Computed values

Crystal, Symmetry, Theory, Remark, Energy of formation [eV/atom], experiment
AuNaK2Te2, "Ibam, #72", GGA-PBE, -, -0.80, -
Sc2Al2SiC3O2, P3m1, r²SCAN, -, -1.52, -
TaTlS3, "P63mc, #186", r²SCAN, -, -0.90, -
InLi3Ge2, "I41/amd, #141", r²SCAN, -, -0.27, -
Be3Ni5Si4, "R-3m, #166", r²SCAN, -, -0.44, -
TlTaCs2Po4, "I-42m, #121", r2SCAN+rVV10, -, -0.56, -
Pd3CaP, "Aea2, #41", r2SCAN+rVV10, -, -0.83, -
LiK5O2S, "P4/mmm, #123", r2SCAN+rVV10, -, -1.33, -
MoFeLaO6, "P3, #143", r2SCAN+U, -, -2.43, -
Ti4As3, "I-43d, #220", GGA-PBE, -, -0.90, -
Mg4H5F3, "Imm2, #44", GGA-PBE, -, -1.41, -
magnesium hexafluorostannate (MgSnF6), "R-3, #148", r²SCAN, -, -3.17, -
SnHg2Se4, "I-4, #82", r²SCAN, -, -0.33, -
Cs2LaGaBr6, R-3, r²SCAN, -, -1.86, -
Co3Hf2Si, "P63/mmc, #194", r²SCAN, -, -0.52, -
SmLiSb2, "I4/mmm, #139", r²SCAN, -, -0.96, -
IrRhO4, "Cmmm, #65", revPBE, doubtful: it includes the strain energy of another functional's geometry, -0.66, -
antiperovskite InHo3N, -, r²SCAN, -, -1.20, -
cotunnite-type calcium hydride, -, r2SCAN+rVV10, -, -0.70, formation enthalpy = -181.5 kJ/mol (orthorhombic)
InCdLiS2, "R3m, #160", GGA-PBEsol, -, -0.75, -
HeTi4Al4, "I4/mmm, #139", r²SCAN, -, 0.05, -
CuIr, "P4/mmm, #123", GGA-PBE, -, 0.27, -
NpZn2Si2, I4/mmm, GGA-PBE, -, -0.15, -
Li4CN2F2, "R-3m, #166", HSE06, -, -1.72, -
NbHg4Cl6, "P-31m, #162", r2SCAN+rVV10, -, -0.98, -
BaAuTeF, P42/ncm, r2SCAN+rVV10, -, -2.13, -
HfRh2In, Fm-3m, MS2, doubtful: it includes the strain energy of another functional's geometry, -0.80, -
LiKTe, "P4/nmm, #129", r2SCAN+D3(BJ), -, -1.28, -
SnZrS4, "P2/m, #10", r2SCAN+rVV10, -, -1.09, -
bismuth chloride (BiCl3), "P63, #173", r2SCAN+D4, -, -1.19, BiCl3 (phase not stated): formation enthalpy = -379 kJ/mol (298 K)
CuIrW2, "Pmm2, #25", PET-OMat-S (machine-learned potential), -, 0.02, -
cobalt(II) oxide (CoO), "P4/nmm, #129", r2SCAN+U+rVV10, -, -0.91, "CoO (cubic, Fm-3m): formation enthalpy = -1.233 eV/atom (298.15 K)"